First-principles data

1. Zn<sub>3</sub>PdBa (No. 221): r2SCAN permittivity at 633 nm (ε1) 11, permittivity at 633 nm (ε2) 14